DFT results

tetragonal BaNiSn3 (space group I4mm, #107) by DFT (r2SCAN) -> Ba 5d partial density of states at the Fermi level per eV per Ba atom 0.22, Ni 3d partial density of states at the Fermi level per eV per Ni atom 0.43, Sn 5s partial density of states at the Fermi level per eV per Sn atom 0.056, Sn 5p partial density of states at the Fermi level per eV per Sn atom 0.33
Y2Ni2Ir5 (space group R-3m) by DFT (r2SCAN) -> Y 4d partial density of states at the Fermi level per eV per Y atom 0.27, Ni 3d partial density of states at the Fermi level per eV per Ni atom 0.86, Ir 5d partial density of states at the Fermi level per eV per Ir atom 1.00
Fe2Rh5ZnB2 (space group P4/mbm) by DFT (r2SCAN) -> Fe 3d partial density of states at the Fermi level per eV per Fe atom 0.72, Rh 4d partial density of states at the Fermi level per eV per Rh atom 0.29, Zn 3d partial density of states at the Fermi level per eV per Zn atom 0.016, B 2p partial density of states at the Fermi level per eV per B atom 0.098
tetragonal Ag3MnPd12 (space group P4/mmm, #123) by DFT (r2SCAN) -> Mn 3d partial density of states at the Fermi level per eV per Mn atom 0.16, Pd 4d partial density of states at the Fermi level per eV per Pd atom 1.03, Ag 4d partial density of states at the Fermi level per eV per Ag atom 0.077
HfTiCu (space group I4mm) by DFT (r2SCAN) -> Hf 5d partial density of states at the Fermi level per eV per Hf atom 0.41, Ti 3d partial density of states at the Fermi level per eV per Ti atom 0.43, Cu 3d partial density of states at the Fermi level per eV per Cu atom 0.058
CaLa2Ni4In2 (space group C2/m) by DFT (r2SCAN) -> Ca 3d partial density of states at the Fermi level per eV per Ca atom 0.26, La 5d partial density of states at the Fermi level per eV per La atom 0.84, La 4f partial density of states at the Fermi level per eV per La atom 0.068, Ni 3d partial density of states at the Fermi level per eV per Ni atom 0.56, In 5s partial density of states at the Fermi level per eV per In atom 0.036, In 5p partial density of states at the Fermi level per eV per In atom 0.57
cubic B3Eu4LiN6 (space group Im-3m, #229) by DFT (r2SCAN) -> Eu 5d partial density of states at the Fermi level per eV per Eu atom 0.023, Eu 4f partial density of states at the Fermi level per eV per Eu atom 0.30, B 2p partial density of states at the Fermi level per eV per B atom 0.004, N 2p partial density of states at the Fermi level per eV per N atom 0.012
SrPtAsO6 (space group P312) by DFT (r2SCAN) -> Sr 4d partial density of states at the Fermi level per eV per Sr atom 0.024, Pt 5d partial density of states at the Fermi level per eV per Pt atom 1.05, As 4s partial density of states at the Fermi level per eV per As atom 0.008, As 4p partial density of states at the Fermi level per eV per As atom 0.020, O 2p partial density of states at the Fermi level per eV per O atom 0.33
cubic NbRu2Sc (space group Fm-3m, #225) by DFT (r2SCAN) -> Sc 3d partial density of states at the Fermi level per eV per Sc atom 0.064, Nb 4d partial density of states at the Fermi level per eV per Nb atom 0.14, Ru 4d partial density of states at the Fermi level per eV per Ru atom 0.11
rhombohedral Mg4NiRh3 (space group R-3m, #166) by DFT (r2SCAN) -> Ni 3d partial density of states at the Fermi level per eV per Ni atom 0.62, Rh 4d partial density of states at the Fermi level per eV per Rh atom 0.60
cubic Cr4CuMnSe8 (space group F-43m, #216) by DFT (r2SCAN) -> Cu 3d partial density of states at the Fermi level per eV per Cu atom 0.36, Mn 3d partial density of states at the Fermi level per eV per Mn atom 0.13, Cr 3d partial density of states at the Fermi level per eV per Cr atom 0.17, Se 4p partial density of states at the Fermi level per eV per Se atom 0.30
tetragonal Co3FeIr4 (space group I4/mmm, #139) by DFT (r2SCAN) -> Fe 3d partial density of states at the Fermi level per eV per Fe atom 0.49, Co 3d partial density of states at the Fermi level per eV per Co atom 0.97, Ir 5d partial density of states at the Fermi level per eV per Ir atom 0.89
Zr4PdAs (space group P4/mcc) by DFT (r2SCAN) -> Zr 4d partial density of states at the Fermi level per eV per Zr atom 1.01, Pd 4d partial density of states at the Fermi level per eV per Pd atom 0.16, As 4s partial density of states at the Fermi level per eV per As atom 0.028, As 4p partial density of states at the Fermi level per eV per As atom 0.11
Y4SbPSe2 (space group P2/m) by r2SCAN+rVV10 -> Y 4d partial density of states at the Fermi level per eV per Y atom 0.61, Sb 5s partial density of states at the Fermi level per eV per Sb atom 0.003, Sb 5p partial density of states at the Fermi level per eV per Sb atom 0.11, P 3p partial density of states at the Fermi level per eV per P atom 0.065, Se 4p partial density of states at the Fermi level per eV per Se atom 0.077
Hf5Rh6Au (space group Immm) by DFT (r2SCAN) -> Hf 5d partial density of states at the Fermi level per eV per Hf atom 0.49, Rh 4d partial density of states at the Fermi level per eV per Rh atom 0.36, Au 5d partial density of states at the Fermi level per eV per Au atom 0.087
MnP-type GePt by DFT (r2SCAN) -> Pt 5d partial density of states at the Fermi level per eV per Pt atom 0.20, Ge 4s partial density of states at the Fermi level per eV per Ge atom 0.079, Ge 4p partial density of states at the Fermi level per eV per Ge atom 0.16
monoclinic Au4Pd5 (space group C2/m, #12) by DFT (r2SCAN) -> Pd 4d partial density of states at the Fermi level per eV per Pd atom 1.21, Au 5d partial density of states at the Fermi level per eV per Au atom 0.27
tetragonal B2CoHf2Ru5 (space group P4/mbm, #127) by DFT (r2SCAN) -> Hf 5d partial density of states at the Fermi level per eV per Hf atom 0.21, Co 3d partial density of states at the Fermi level per eV per Co atom 0.38, Ru 4d partial density of states at the Fermi level per eV per Ru atom 0.53, B 2p partial density of states at the Fermi level per eV per B atom 0.075
orthorhombic In4IrPtSr2 (space group Amm2, #38) by DFT (r2SCAN) -> Sr 4d partial density of states at the Fermi level per eV per Sr atom 0.29, Ir 5d partial density of states at the Fermi level per eV per Ir atom 0.52, Pt 5d partial density of states at the Fermi level per eV per Pt atom 0.16, In 5s partial density of states at the Fermi level per eV per In atom 0.048, In 5p partial density of states at the Fermi level per eV per In atom 0.40
hexagonal BiHfPZr (space group P6_3mc, #186) by DFT (r2SCAN) -> Hf 5d partial density of states at the Fermi level per eV per Hf atom 0.39, Zr 4d partial density of states at the Fermi level per eV per Zr atom 0.46, Bi 6s partial density of states at the Fermi level per eV per Bi atom 0.007, Bi 6p partial density of states at the Fermi level per eV per Bi atom 0.048, P 3p partial density of states at the Fermi level per eV per P atom 0.020
VW3Mo8 (space group Immm) by DFT (r2SCAN) -> V 3d partial density of states at the Fermi level per eV per V atom 0.66, W 5d partial density of states at the Fermi level per eV per W atom 0.36, Mo 4d partial density of states at the Fermi level per eV per Mo atom 0.41
orthorhombic AgCa2Pt2 (space group Immm, #71) by DFT (r2SCAN) -> Ca 3d partial density of states at the Fermi level per eV per Ca atom 0.18, Pt 5d partial density of states at the Fermi level per eV per Pt atom 0.19, Ag 4d partial density of states at the Fermi level per eV per Ag atom 0.057
tetragonal HfMoTiZn (space group P4mm, #99) by DFT (r2SCAN) -> Hf 5d partial density of states at the Fermi level per eV per Hf atom 0.80, Ti 3d partial density of states at the Fermi level per eV per Ti atom 1.05, Mo 4d partial density of states at the Fermi level per eV per Mo atom 0.76, Zn 3d partial density of states at the Fermi level per eV per Zn atom 0.020
triclinic Au6CrZn2 (space group P-1, #2) by DFT (r2SCAN) -> Cr 3d partial density of states at the Fermi level per eV per Cr atom 0.46, Au 5d partial density of states at the Fermi level per eV per Au atom 0.070, Zn 3d partial density of states at the Fermi level per eV per Zn atom 0.005
orthorhombic CeS3Sc (space group Cmcm, #63) by DFT (r2SCAN) -> Ce 5d partial density of states at the Fermi level per eV per Ce atom 0.011, Ce 4f partial density of states at the Fermi level per eV per Ce atom 0.43, Sc 3d partial density of states at the Fermi level per eV per Sc atom 0.014, S 3p partial density of states at the Fermi level per eV per S atom 0.003
CaLaZn2 (space group Fm-3m) by DFT (r2SCAN) -> Ca 3d partial density of states at the Fermi level per eV per Ca atom 0.47, La 5d partial density of states at the Fermi level per eV per La atom 1.13, La 4f partial density of states at the Fermi level per eV per La atom 0.19, Zn 3d partial density of states at the Fermi level per eV per Zn atom 0.009
Ni8ZnGe2 (space group C2/m) by DFT (r2SCAN) -> Ni 3d partial density of states at the Fermi level per eV per Ni atom 0.76, Zn 3d partial density of states at the Fermi level per eV per Zn atom 0.014, Ge 4s partial density of states at the Fermi level per eV per Ge atom 0.070, Ge 4p partial density of states at the Fermi level per eV per Ge atom 0.23
orthorhombic As2NbRh (space group Pnma, #62) by DFT (r2SCAN) -> Nb 4d partial density of states at the Fermi level per eV per Nb atom 0.70, Rh 4d partial density of states at the Fermi level per eV per Rh atom 0.51, As 4s partial density of states at the Fermi level per eV per As atom 0.019, As 4p partial density of states at the Fermi level per eV per As atom 0.19
LaTaSe3 (space group C2/m) by DFT (r2SCAN) -> La 5d partial density of states at the Fermi level per eV per La atom 0.22, La 4f partial density of states at the Fermi level per eV per La atom 0.044, Ta 5d partial density of states at the Fermi level per eV per Ta atom 1.05, Se 4p partial density of states at the Fermi level per eV per Se atom 0.10
tetragonal Fe2Ga2PtRhTi2 (space group P-4m2, #115) by DFT (r2SCAN) -> Ti 3d partial density of states at the Fermi level per eV per Ti atom 0.28, Fe 3d partial density of states at the Fermi level per eV per Fe atom 0.43, Rh 4d partial density of states at the Fermi level per eV per Rh atom 0.20, Pt 5d partial density of states at the Fermi level per eV per Pt atom 0.12, Ga 4s partial density of states at the Fermi level per eV per Ga atom 0.014, Ga 4p partial density of states at the Fermi level per eV per Ga atom 0.12
cubic Cu6MgY12 (space group Im-3, #204) by DFT (r2SCAN) -> Y 4d partial density of states at the Fermi level per eV per Y atom 0.56, Cu 3d partial density of states at the Fermi level per eV per Cu atom 0.058
tetragonal MgNi4P3 (space group P4/mmm, #123) by DFT (r2SCAN) -> Ni 3d partial density of states at the Fermi level per eV per Ni atom 0.63, P 3p partial density of states at the Fermi level per eV per P atom 0.39